Be2SnSiP4 [I-4], Au substituting for Be (site 1 of 2), 1 in 10 by TM (remark: doubtful: the moment doesn't fit the electron count, so bands are partly filled on this k-mesh) → cell spin magnetic moment 0.851 Bohr magnetons, maximum site-projected spin moment 0.127 Bohr magnetons
InAl5P5Sb [Cm], neutral P vacancy (site 3 of 5), 36-atom cell by mBJ → cell spin magnetic moment 1 Bohr magnetons, maximum site-projected spin moment 0.097 Bohr magnetons
SrSc$_{2}$TiO$_{6}$ [Pmn2$_{1}$], Y$_\text{Sr}$ center, 1/4 substitution by r²SCAN+D3(BJ)-ATM → cell spin magnetic moment 1 Bohr magnetons, maximum site-projected spin moment 0.633 Bohr magnetons
MgZr$_{6}$Al [P4/mmm], Mn$_\text{Mg}$ center, 1/4 substitution by BEEF-vdW (remark: doubtful) → cell spin magnetic moment 3.865 Bohr magnetons
β-yttrium disilicate, Cr$_\text{Si}$ center, 10% Cr doping by DFT-PBEsol → cell spin magnetic moment 2 Bohr magnetons, maximum site-projected spin moment 1.517 Bohr magnetons
ordered Mg$_{0.5}$Zn$_{0.5}$O [Pmm2], Ag$_\text{Zn}$ center (site 2 of 3), 1/8 substitution by r²SCAN+D3(BJ) → cell spin magnetic moment 1 Bohr magnetons, maximum site-projected spin moment 0.297 Bohr magnetons
Rb2GeCl4Br2 [I4/mmm], neutral Cl vacancy, 36-atom cell by DFT-PBEsol (remark: doubtful: the moment doesn't fit the electron count, so bands are partly filled on this k-mesh) → cell spin magnetic moment 0.750 Bohr magnetons, maximum site-projected spin moment 0.166 Bohr magnetons
Sr$_{2}$SnS$_{3}$Se [Ama2], neutral H$_\text{i}$ center, supercell of 28 atoms by DFT-r2SCAN → cell spin magnetic moment 1 Bohr magnetons, maximum site-projected spin moment 0.186 Bohr magnetons
Ga2AlN3 [P3m1], C substituting for N (site 2 of 6), 16.7% C by DFT-r2SCAN (remark: doubtful) → cell spin magnetic moment 0.235 Bohr magnetons, maximum site-projected spin moment 0.115 Bohr magnetons
Sr2CaMoO6 [P21/c], K substituting for Sr, 1 in 8 by r²SCAN+D3(BJ)-ATM → cell spin magnetic moment 1 Bohr magnetons, maximum site-projected spin moment 0.586 Bohr magnetons
ZnSnO$_{3}$ (zinc metastannate) [R32], neutral F$_\text{i}$ center, supercell of 40 atoms by AK13 → cell spin magnetic moment 1 Bohr magnetons, maximum site-projected spin moment 0.077 Bohr magnetons
Ba$_{2}$SrTi$_{3}$O$_{9}$ [Cmm2], neutral V$_\text{O}$ center (site 4 of 4), supercell of 30 atoms by PBEsol+U → cell spin magnetic moment 2 Bohr magnetons, maximum site-projected spin moment 0.426 Bohr magnetons